{"formula": "ZnScN", "sg": "P4/nmm", "xc": "DFT (r2SCAN)", "magnetic moment [μB/formula unit]": 0.00}